Crystal	Space group	Method	Remark	Result
D8m pentatungsten trisilicide	-	DFT-PBEsol	-	V/N 14.2 Å³/atom
glassy Si0.59P0.21B0.15Zr0.05O2.03	-	r2SCAN+rVV10	a learned potential made the glass	volumetric mass density 2.390 g cm⁻³; Young's modulus 59.4 GPa; average coordination number of the cations 3.96; average bond length 1.603 Å; formation energy per atom -2.78 eV/atom
Ga5IrRh4	#123	DFT-r2SCAN	-	imaginary part of the interband dielectric function at 0.5 eV 17; imaginary part of the interband dielectric function at 0.75 eV 18; imaginary part of the interband dielectric function at 1 eV 22; imaginary part of the interband dielectric function at 1.25 eV 21; imaginary part of the interband dielectric function at 1.5 eV 17; imaginary part of the interband dielectric function at 2 eV 15
Ga2OTi3	#213	PBEsol+DMFT at 600 K with a fixed double counting	-	smaller of the magnetic-ion shares of the valence and conduction band edge states in DMFT, taken as 0 when no gap exists or a wide band sets it 0.00 %